Computed values

r²SCAN+rVV10 gives AlAsGaSb (R3m) (at a temperature of 300 K) an a-axis lattice thermal conductivity of 29 W m-1 K-1, a lattice thermal conductivity along the b axis of 29 W m-1 K-1 and a κ$_L$ along c of 28 W m-1 K-1. In experiments on V2O5 (Pmmn), the thermal conductivity is 4.4 W/(m K) (298 K). r²SCAN+rVV10 predicts that V$_2$O$_5$ (vanadium pentoxide) (C2/m) (at a temperature of 300 K) has a phononic part of the thermal conductivity of 7.1 W m-1 K-1, a lattice thermal conductivity κ$_{pure}$ of isotopically pure material of 7.1 W m-1 K-1, a lattice thermal conductivity at a crystallite size of 100 nm of 5.2 W m-1 K-1, a thermal diffusivity α (lattice only) of 3.0 mm²/s, a C$_V$ of 2.39 MJ/(m³ K) and a heat-capacity-weighted relative anharmonic linewidth (% of phonon frequency) of 2.6. r²SCAN predicts that AlGd$_3$O$_6$ (Cmc2$_1$) (at a temperature of 600 K) has an a-axis lattice thermal conductivity of 2.5 W m-1 K-1, a lattice thermal conductivity along the b axis of 2.0 W m-1 K-1 and a κ$_L$ along c of 3.2 W m-1 K-1. r²SCAN gives K2Zr(BO3)2 (R-3m) (at 600 K) an a-axis lattice thermal conductivity of 2.5 W m-1 K-1, a lattice thermal conductivity along the b axis of 2.5 W m-1 K-1 and a κ$_L$ along c of 1.1 W m-1 K-1.